First-principles data

With r²SCAN, we obtain for Ag2MgTiS4 (space group I-4) a one-dimensional r.m.s. amplitude of vibration of silver atoms at 0 K of 0.057 angstrom, a one-dimensional r.m.s. amplitude of vibration of magnesium atoms at 0 K of 0.064 angstrom, a one-dimensional r.m.s. amplitude of vibration of titanium atoms at 0 K of 0.047 angstrom and a one-dimensional r.m.s. amplitude of vibration of sulfur atoms at 0 K of 0.058 angstrom.

With r²SCAN, we obtain for Ag$_{2}$CuAsO$_{4}$ (space group P1) a density of 6.44 g cm⁻³, an energy relative to competing phases of 70 meV atom⁻¹ and an E$_{coh}$ of 3.72 eV per atom.

With r²SCAN, we obtain for Mn$_{2}$MoN (manganese molybdenum nitride) (space group R3m) (+2% biaxial strain in the (11-20) plane, other dimensions held) a net spin moment of 1.18 Bohr magnetons per atom.

Calculations on the (010) surface of BaPt2AsSb (space group P21/m) (6.9 Å film) with HSE06 yield a calculated bandgap of 0.00 eV.

Calculations on SrAgAuAl3 (space group P63/mmc) with PET-OMAD-S (machine-learned potential) yield a formation enthalpy of -0.41 eV per atom.

Calculations on ScAgSe2 (space group P-3m1) (+0.75% biaxial strain in the (10-10) plane) with PET-OMat-S (machine-learned potential) yield a volume of 22.2 Å^3/atom.

Calculations on a neutral In vacancy (5-fold site) in a sheet of BiIn3Te6 (40-atom cell) with GGA-PBEsol (remark: doubtful: the cells may differ in a second way, such as a distortion that only some of them made, so their differences needn't come from the stated change) yield an electron work function of 4.27 eV.

Calculations on the Mn-Co-Ga compound Mn$_{2}$CoGa (space group Imm2) with r²SCAN yield a bulk modulus B$_{0}$ of 115 GPa.

Calculations on the Ti-Fe compound TiFe$_{5}$ (space group Cmmm) with r²SCAN yield a modulus of rigidity (G) of 51 GPa.

With r2SCAN+rVV10, we obtain for Ti$_{3}$NbP$_{5}$ (titanium niobium phosphide) (space group R3m) a calculated bandgap of 0.00 eV.

With r²SCAN, we obtain for CdGa$_{2}$SiN$_{4}$ (space group I-42m) (at 10 GPa) a softest optical mode frequency at q = 0 (negative if unstable) of 153.4 cm⁻¹.

With r²SCAN, we obtain for the Ca-Au-Bi compound CaAu$_{2}$Bi (space group Amm2) an occupation n_5d per Au atom of 9.8, a centroid of the occupied Au 5d PDOS (E$_{F}$ = 0) of -4.71 eV, an occupation n_6s per Bi atom of 1.9, a centroid of the occupied Bi 6s PDOS (E$_{F}$ = 0) of -11.07 eV, an occupation n_6p per Bi atom of 3.6 and a centroid of the occupied Bi 6p PDOS (E$_{F}$ = 0) of -3.07 eV.